Simulation summary

HSE06 gives InGaSnO5 (P2/m) a calculated smallest direct gap of 3.26 eV, a calculated energy gap including spin-orbit interaction of 3.26 eV and a calculated direct gap Eg,dir with spin-orbit coupling included of 3.26 eV.
r2SCAN gives Pd13S2 (P-1) a C24 of 3.6 GPa, a C25 of -13.5 GPa, a C26 of 7.8 GPa, a C34 of 0.7 GPa, a C35 of 12.7 GPa and a C36 of -5.4 GPa.
r2SCAN predicts that Nb5Cr (Cmmm) (remark: doubtful: the average over energy may be far from the value at the Fermi level itself, and can even change the other way) has a DOS near EF (about ±0.2 eV) of 1.214 states/eV per atom.
r2SCAN gives ScZrCu10 (Pmmm) a bare Drude plasma energy of 4.47 eV, a lowest bare plasma energy over all polarisations of 3.65 eV, an energy of the lowest-lying plasmon of 12.30 eV, a quasi-static Q_LSPR (−ε1/ε2) at 633 nm of 0.43, a solar absorptance of an opaque sample of 32 % and a luminous transmittance of a 10 nm thick film of 29 %.
r2SCAN with HSE06 band edges gives the point defect Vac_Sr in SrSnO3 (Imma) (remark: The perfect crystal gains by a distortion that a defect or a carrier set off in another calculation, so it is probably unstable at 0 K, and these numbers are for the undistorted form) a number of unpaired electrons in the -1 charge state of 1 and a number of unpaired electrons in the -2 charge state of 0.00.
r2SCAN gives K3BaAc2O6 (C2/m) a Ba 5d partial density of states at the Fermi level per eV per Ba atom of 0.079, an Ac 6d partial density of states at the Fermi level per eV per Ac atom of 0.056, an Ac 5f partial density of states at the Fermi level per eV per Ac atom of 0.12 and an O 2p partial density of states at the Fermi level per eV per O atom of 0.96.
r2SCAN predicts that melt-quenched amorphous Co0.68Ga0.2Zr0.12 (remark: a learned potential made the glass) has a density (d) of 8.336 g/cm3 and a ΔEf of -0.078 eV atom⁻¹.
r2SCAN gives Ca2Mg3Zn4 (Cmce) an ε′(633 nm) of -17 and an Im(ε) at 633 nm of 14.
r2SCAN+rVV10 gives cubic HfN(100)/hexagonal AlN(10-10) a shortest interatomic distance across the interface of 2.29 Å and an interface dipole Δ of -1.28 eV.
r2SCAN gives glassy aluminum silicon oxynitride (Al0.95Si0.05O1.053N0.315) (remark: a learned potential made the glass) a static dielectric constant of 8.970.
r2SCAN predicts that Sc4Zr (I4/m) has a L* of 78, a CIELAB a* (+ red, − green) of -1, a yellowness (b*) of 5 and a chroma in the CIE L*a*b* colour space of 5.
r2SCAN+rVV10 gives electron self-trapping in rock salt SrS (Fm-3m) (remark: no self-trapped carrier was found) a trapping energy of 0.00 eV.
r2SCAN+rVV10 gives MgCd2Se3 (Cmc2_1) a mean atomic volume of 27.6 Å3/atom.
LDA predicts that Rb2MoOCl5 (I4mm) (+2% equibiaxial strain in (110)) has a largest local magnetic moment (spin contribution) of 0.765 μB.
r2SCAN predicts that Mn5C2 (C2/c) has a density of electronic states at εF of 0.37 per eV per atom.
r2SCAN+U+rVV10 predicts that PbMnI4 (C2/m) has a distance to the convex hull of 21 meV atom⁻¹, a theoretical density of 5.54 g/cm3 and a formation energy per atom including spin-orbit coupling of -0.717 eV atom⁻¹.
r2SCAN+rVV10 with HSE06 band edges gives trigonal Ta2C(01-11) deposited on tetragonal SnO2(101) (remark: this method failed a lab check: a barrier's change between two metals on one substrate) an n-type Schottky barrier of -0.22 eV and a p-type Schottky barrier of 3.07 eV.
r2SCAN+rVV10 gives glassy lanthanum silicon aluminum oxynitride (La0.59Si0.36Al0.05O1.201N0.319) (remark: a learned potential made the glass) a mass per unit volume of 5.15 g/cm3.
HSE06 gives N on O's site next to Sn on Ga's site in InGaZnO4 (P2/m) (an ordered alloy) (remark: the host may rearrange around N_O–Sn_Ga(+3); shallow levels aren't counted) a maximum stable charge of 3 e.
HSE06 gives Rb3Sc(PO4)2 (P-3m1) a calculated smallest direct gap of 6.28 eV and a calculated energy gap including spin-orbit interaction of 6.20 eV.
r2SCAN gives Mg14VGa (Amm2) an E_f of 0.02 eV atom⁻¹.
GAM predicts that PbRu2O6 (P-31m) has a wavenumber of the lowest-lying optical phonon at the Brillouin zone centre (negative if imaginary) of 58.50 cm^-1.
r2SCAN+rVV10 gives Fe(110) on La2O3(0001) (A-type sesquioxide structure) (remark: this method failed a lab check: a work of adhesion's change between two substrates) a separation work of 1.37 J/m2, a W_adh (upper limit 2 × metal surface energy) of 1.37 J/m2 and an angle of contact of 121 deg.
r2SCAN gives Nd4GaSbS9 (Aea2) a number of electrons in occupied 5p states per Sb atom of 2.4, a number of electrons in occupied 3p states per S atom of 4.7 and an occupied S 3p band centre relative to the VBM of -1.83 eV.
r2SCAN+rVV10 gives 1L-PtS2/1L-GeH an interface binding energy of 8.92 meV/Å^2, a d_int of 2.66 Å and an interface dipole Δ of 0.0246 eV.
r2SCAN shifted to the HSE06 gap predicts that Ca2GaIrO6 (P21/c) has a calculated absorption edge offset above Eg of 0.08 eV, a direct optical absorption onset E_onset at 10 μm⁻¹ of 1.62 eV, a direct absorption coefficient at 589 nm of 28 per μm and a theoretical maximum power conversion efficiency of a 0.5 μm thick solar cell from direct absorption of 28.0 %.
r2SCAN+rVV10 gives rock-salt GdSb(100)/α-Ti3SiC2(10-12) an ideal work of separation (W_sep) of 1.52 J/m2, a shortest interatomic distance across the interface of 2.14 Å and a CPD of -0.50 eV.
r2SCAN+rVV10 gives C7H8IN (P2_12_12_1) an effective mass of holes in the c direction of 2.0 m_0, a m*h,b of 2.6 m_0 and an effective mass of holes in the a direction of 5.2 m_0.
r2SCAN predicts that Ti3WAl (C2/m) has a W-site Vzz of 9.21 ×10²¹ V/m², a (Vxx − Vyy)/Vzz at the W site of 0.92, an Al-site Vzz of 1.41 ×10²¹ V/m², a (Vxx − Vyy)/Vzz at the Al site of 0.00, a size of the Al NMR quadrupolar coupling CQ of 4.99 MHz and a highest zero-field quadrupole resonance frequency of the Al nuclei of 1.50 MHz.
r2SCAN predicts that Ni4RuPt3 (C2/m) has a C44 of 102 GPa, a C55 of 80.9 GPa, a C66 of 127 GPa, a C15 of -49.2 GPa, a C25 of -1.3 GPa and a C35 of 22.2 GPa.
r2SCAN+rVV10 gives monoclinic MoTe2 a shear modulus of 17 GPa and an elastic modulus of 45 GPa.
r2SCAN with HSE06 band edges predicts that the point defect Sm_Sr in Sr7GeN6 (Pbcn) (crystallographic site 8d, x/a = 0.2, y/b = 0.39, z/c = 0.12) (remark: 4f levels left out) has a (+/0) level relative to the valence band maximum of 2.14 eV and a (+/0) level's depth below the conduction band minimum of 0.01 eV.